{"compound": "rhombohedral Tb4ZrAl15", "space_group": "R-3m, no. 166", "method": "r²SCAN", "distance between nearest aluminum atoms [Å]": 2.74, "Tb–Al nearest-neighbor distance [Å]": 2.95, "Zr–Al nearest-neighbor distance [Å]": 2.99}
{"compound": "triclinic OsI2F6", "space_group": "P-1, no. 2", "method": "r²SCAN+rVV10", "Os–F nearest-neighbor distance [Å]": 1.87, "distance between nearest iodine atoms [Å]": 2.60}
{"compound": "rhombohedral Ba2Sr3Al9", "space_group": "R-3m, no. 166", "method": "r²SCAN", "distance between nearest aluminum atoms [Å]": 2.71, "Sr–Al nearest-neighbor distance [Å]": 3.37, "Ba–Al nearest-neighbor distance [Å]": 3.43}
{"compound": "tetragonal ErFe4Al9Si6", "space_group": "P42/nmc, no. 137", "method": "r²SCAN", "Fe–Si nearest-neighbor distance [Å]": 2.28, "Fe–Al nearest-neighbor distance [Å]": 2.42, "Er–Al nearest-neighbor distance [Å]": 2.96}
{"compound": "Fr2PdP2", "space_group": "Cmcm", "method": "r²SCAN+rVV10", "distance between nearest phosphorus atoms [Å]": 2.17, "Pd–P nearest-neighbor distance [Å]": 2.41, "Fr–Pd nearest-neighbor distance [Å]": 3.58, "Fr–P nearest-neighbor distance [Å]": 3.67}
{"compound": "tetragonal HfZnIn2", "space_group": "P4/mmm, no. 123", "method": "r²SCAN", "Hf–In nearest-neighbor distance [Å]": 3.03, "Zn–In nearest-neighbor distance [Å]": 3.03}
{"compound": "monoclinic Na2YIrO6", "space_group": "P21/c, no. 14", "method": "r²SCAN", "Ir–O nearest-neighbor distance [Å]": 1.89, "Y–O nearest-neighbor distance [Å]": 2.22, "Na–O nearest-neighbor distance [Å]": 2.37}
{"compound": "monoclinic C18H12", "space_group": "P21/c, no. 14", "method": "r²SCAN+rVV10", "C–H nearest-neighbor distance [Å]": 1.08, "distance between nearest carbon atoms [Å]": 1.36}
{"compound": "rhombohedral RbLi6BiO6", "space_group": "R-3m, no. 166", "method": "r²SCAN", "Li–O nearest-neighbor distance [Å]": 1.96, "Bi–O nearest-neighbor distance [Å]": 2.13, "Rb–Li nearest-neighbor distance [Å]": 3.03}
{"compound": "cubic Mg3WO6", "space_group": "Pa-3, no. 205", "method": "r²SCAN", "W–O nearest-neighbor distance [Å]": 1.85, "Mg–O nearest-neighbor distance [Å]": 1.97}
{"compound": "SrCo2AsP", "space_group": "I4mm", "method": "r²SCAN", "Co–P nearest-neighbor distance [Å]": 2.19, "Co–As nearest-neighbor distance [Å]": 2.31, "Sr–As nearest-neighbor distance [Å]": 3.24}
{"compound": "monoclinic KTl2NpBr6", "space_group": "P21/c, no. 14", "method": "r²SCAN+rVV10", "Np–Br nearest-neighbor distance [Å]": 2.89, "K–Br nearest-neighbor distance [Å]": 3.18, "Tl–Br nearest-neighbor distance [Å]": 3.22}
{"compound": "triclinic C12H14Cu3N16O6", "space_group": "P-1, no. 2", "method": "r²SCAN+rVV10", "Cu–N nearest-neighbor distance [Å]": 1.97}
{"compound": "Zn2MoO4(SeO3)", "space_group": "P21", "method": "r²SCAN", "Se–O nearest-neighbor distance [Å]": 1.72, "Mo–O nearest-neighbor distance [Å]": 1.75, "Zn–O nearest-neighbor distance [Å]": 1.95}
{"compound": "monoclinic Cu2TeBr8", "space_group": "C2/m, no. 12", "method": "r²SCAN+rVV10", "Cu–Br nearest-neighbor distance [Å]": 2.33, "Te–Br nearest-neighbor distance [Å]": 2.70}
{"compound": "monoclinic MgSnGeO5", "space_group": "C2/c, no. 15", "method": "r²SCAN", "Ge–O nearest-neighbor distance [Å]": 1.75, "Mg–O nearest-neighbor distance [Å]": 2.02, "Sn–O nearest-neighbor distance [Å]": 2.02}
{"compound": "Ba4AuTe3", "space_group": "Pmmm", "method": "r²SCAN+rVV10", "Ba–Au nearest-neighbor distance [Å]": 3.42, "Ba–Te nearest-neighbor distance [Å]": 3.46}
{"compound": "ScPd6Ge", "space_group": "Amm2", "method": "r²SCAN", "Pd–Ge nearest-neighbor distance [Å]": 2.62, "Sc–Pd nearest-neighbor distance [Å]": 2.70}
{"compound": "monoclinic TiVO4", "space_group": "C2/m, no. 12", "method": "r²SCAN+U", "V–O nearest-neighbor distance [Å]": 1.67, "Ti–O nearest-neighbor distance [Å]": 1.85}
{"compound": "monoclinic FeTe3O7Cl", "space_group": "P21/c, no. 14", "method": "r²SCAN+U+rVV10", "Fe–O nearest-neighbor distance [Å]": 1.86, "Te–O nearest-neighbor distance [Å]": 1.87, "Te–Cl nearest-neighbor distance [Å]": 3.04}
{"compound": "Cs2CoCl4", "space_group": "Pnma", "method": "r²SCAN+U+rVV10", "Co–Cl nearest-neighbor distance [Å]": 2.26, "Cs–Cl nearest-neighbor distance [Å]": 3.43}
{"compound": "monoclinic Sr5CaBr12", "space_group": "C2/m, no. 12", "method": "r²SCAN+rVV10", "Ca–Br nearest-neighbor distance [Å]": 2.92, "Sr–Br nearest-neighbor distance [Å]": 3.03}
{"compound": "orthorhombic Rb2BeTe2", "space_group": "Ibam, no. 72", "method": "r²SCAN+rVV10", "Be–Te nearest-neighbor distance [Å]": 2.52, "Rb–Be nearest-neighbor distance [Å]": 3.59}
{"compound": "orthorhombic RbLiPu2S4", "space_group": "Cmcm, no. 63", "method": "r²SCAN", "Li–S nearest-neighbor distance [Å]": 2.38, "Pu–S nearest-neighbor distance [Å]": 2.78, "Rb–S nearest-neighbor distance [Å]": 3.32}
{"compound": "tetragonal Sr2Pd4InGe3", "space_group": "P-4m2, no. 115", "method": "r²SCAN", "Pd–Ge nearest-neighbor distance [Å]": 2.50, "Pd–In nearest-neighbor distance [Å]": 2.68, "Sr–Pd nearest-neighbor distance [Å]": 3.34}
{"compound": "monoclinic AgCrTiS4", "space_group": "Cm, no. 8", "method": "r²SCAN", "Ti–S nearest-neighbor distance [Å]": 2.36, "Cr–S nearest-neighbor distance [Å]": 2.40, "Ag–S nearest-neighbor distance [Å]": 2.65}
{"compound": "orthorhombic aluminium thiophosphate", "space_group": "I222, no. 23", "method": "r²SCAN+rVV10", "P–S nearest-neighbor distance [Å]": 2.06, "Al–S nearest-neighbor distance [Å]": 2.26}
{"compound": "triclinic FeGeF6", "space_group": "P-1, no. 2", "method": "r²SCAN+U", "Ge–F nearest-neighbor distance [Å]": 1.79, "Fe–F nearest-neighbor distance [Å]": 2.05}
{"compound": "Ca2CdBr6", "space_group": "C2/m", "method": "r²SCAN+rVV10", "Cd–Br nearest-neighbor distance [Å]": 2.79, "Ca–Br nearest-neighbor distance [Å]": 2.88}
{"compound": "Yb2C3", "space_group": "I-43d", "method": "r²SCAN", "distance between nearest carbon atoms [Å]": 1.31, "Yb–C nearest-neighbor distance [Å]": 2.51}
{"compound": "monoclinic EuAmZrVO6", "space_group": "Cm, no. 8", "method": "r²SCAN+U", "V–O nearest-neighbor distance [Å]": 2.01, "Zr–O nearest-neighbor distance [Å]": 2.08, "Am–O nearest-neighbor distance [Å]": 2.41, "Eu–O nearest-neighbor distance [Å]": 2.41}
{"compound": "orthorhombic RbK3O(NO2)2", "space_group": "Immm, no. 71", "method": "r²SCAN", "N–O nearest-neighbor distance [Å]": 1.26, "K–O nearest-neighbor distance [Å]": 2.54, "Rb–O nearest-neighbor distance [Å]": 2.76}